Simulation summary

crystal, symmetry, theory, result
HfZrSiGeO8, I-4m2, GGA-PBEsol, volume of the conventional unit cell (24 atoms) 269.3 Å³
NbAg, "Pm-3m, No. 221", r2SCAN-L, volume of the conventional unit cell 36.09 Å³; number of formula units Z 1